First-principles data

compound & space group & functional & cell volume (Z = 1) [Å³] \\
\hline
Hg3AuSi2OF13 & P1 & HSEsol & 272.0 \\